According to r2SCAN+rVV10 with HSE06 band edges, Ta (110) on a MgO (001) (rock salt type) substrate has an electron barrier of 2.74 eV. At the r2SCAN+rVV10 with HSE06 band edges level, Pd (111) on a SnO2-terminated BaSnO₃ (001) (cubic perovskite type) substrate shows an electron barrier of 0.574 eV.